Calculated properties

| formula | symmetry | theory | remark | result |
|---|---|---|---|---|
| AlB<sub>2</sub>Ir<sub>5</sub>Mn<sub>2</sub> | P4/mbm, No. 127 | r2SCAN | - | unit cell volume 253.4 Å³; number of atoms in the cell 20 |
| Ge<sub>2</sub>SiSn | Cm, No. 8 | PBEsol | - | unit-cell volume 606.7 Å³; number of formula units Z 6; volume per atom 25.28 Å³ |
| Ba<sub>4</sub>MgTe<sub>5</sub> | R-3m, No. 166 | mBEEF | - | cell volume V (hexagonal axes) 1213 Å³; number of formula units Z 3 |
| Ge<sub>2</sub>Si<sub>4</sub>W<sub>3</sub> | Fmm2, No. 42 | PET-OMat-S (machine-learned potential) | - | volume of the conventional unit cell (36 atoms) 512.4 Å³; volume per atom 14.23 Å³ |
| Al<sub>3</sub>In | P-6m2, No. 187 | WC | - | unit cell volume 75.50 Å³; number of formula units Z 1; volume per atom 18.87 Å³ |
| Ge2BiGaTe5 | Cm | r2SCAN | - | unit cell volume 576.8 Å³; number of formula units Z 2 |
| LaPtCuGe2 | P4/nmm | PBE | - | conventional cell volume 193.1 Å³; number of formula units Z 2 |
| C | Fd-3m, No. 227 | r²SCAN+D3(BJ)-ATM | - | volume of the conventional unit cell 44.95 Å³; number of atoms in the cell 8 |
| GeMgN<sub>2</sub> | R3m, No. 160 | BLYP | - | volume of the unit cell (hexagonal axes) 156.3 Å³; number of formula units Z 3 |
| Ti6C | P-31m | HSE06 | - | cell volume V (7 atoms) 109.4 Å³ |
| WMoS2Se2 | Pm | PBE+D3(BJ) | - | unit cell volume 111.0 Å³; number of atoms in the cell 6 |
| CdClPSn | P3m1, No. 156 | LDA | - | conventional cell volume 178.5 Å³; number of formula units Z 2; volume per atom 22.31 Å³ |
| LaSnF7 | P21/c | r2SCAN | - | unit cell volume 591.5 Å³; number of atoms in the cell 36; volume per atom 16.43 Å³ |
| O<sub>8</sub>Si<sub>3</sub>Sn | Immm, No. 71 | PBEsol | - | cell volume V 214.6 Å³; number of formula units Z 2 |
| GaIrSi<sub>6</sub> | R-3, No. 148 | r2SCAN | - | unit-cell volume (hexagonal axes, 24 atoms) 392.6 Å³ |
| CaCrO<sub>4</sub>Rh | Imma, No. 74 | r²SCAN+U | - | volume of the conventional unit cell 336.8 Å³; number of formula units Z 4; volume per atom 12.03 Å³ |
| Al<sub>5</sub>W | R32, No. 155 | EAM (force field) | doubtful: it relaxed to a cell whose proportions differ from the given one's by over 8% | volume of the unit cell (hexagonal axes, 18 atoms) 306.7 Å³ |
| η-Ni<sub>2</sub>OTi<sub>4</sub> | - | LDA | - | conventional cell volume 1355 Å³; number of atoms in the cell 112 |
| Al<sub>2</sub>GaO<sub>6</sub>Sc | Cm, No. 8 | PBE | - | conventional cell volume (Z = 2) 205.8 Å³; volume per atom 10.29 Å³ |
| BaO<sub>3</sub>Po | P2<sub>1</sub>/m, No. 11 | r2SCAN | - | cell volume V (Z = 2) 192.4 Å³ |
| BrOY | P4/nmm, No. 129 | r²SCAN+D4 | - | cell volume V (6 atoms) 122.9 Å³; volume per atom 20.48 Å³ |
| Sr6S5 | C2/m | PBEsol | - | cell volume V (Z = 2) 638.9 Å³ |
| Al<sub>3</sub>Nb<sub>2</sub>Pd | P6<sub>3</sub>/mmc, No. 194 | r2SCAN | - | cell volume V (Z = 2) 186.8 Å³ |
| Ti2Si3 | P63/mmc | r2SCAN | - | volume of the unit cell 165.6 Å³; number of formula units Z 2 |
| CaPdAsO6 | P312 | r2SCAN | - | volume of the unit cell (9 atoms) 109.2 Å³ |
| Al<sub>3</sub>In<sub>3</sub>S<sub>8</sub>Si | P-1, No. 2 | r²SCAN+rVV10 | - | unit cell volume (30 atoms) 757.2 Å³ |
| CsH<sub>6</sub>KO<sub>6</sub>Sn | R3, No. 146 | r2SCAN | - | volume of the unit cell (hexagonal axes, 45 atoms) 524.2 Å³ |
| AlCu<sub>3</sub>Sr<sub>2</sub> | Cm, No. 8 | N12 | - | volume of the conventional unit cell 256.3 Å³; number of atoms in the cell 12 |
| AgBa<sub>4</sub>Li<sub>3</sub>Sb<sub>4</sub> | Imm2, No. 44 | r2SCAN | - | volume of the conventional unit cell (Z = 2) 768.0 Å³ |
| benitoite-type KMgO<sub>9</sub>P<sub>3</sub> | - | r2SCAN | - | cell volume V 373.0 Å³; number of atoms in the cell 28 |
| B<sub>3</sub>N<sub>2</sub>P | I-4m2, No. 119 | PET-MAD-S 1.6 (machine-learned potential) | - | unit cell volume 91.16 Å³; number of atoms in the cell 12 |
| Cd<sub>3</sub>Se<sub>2</sub>Te<sub>2</sub>Zn | Fmm2, No. 42 | Stillinger-Weber (force field) | - | unit-cell volume 938.7 Å³; number of formula units Z 4 |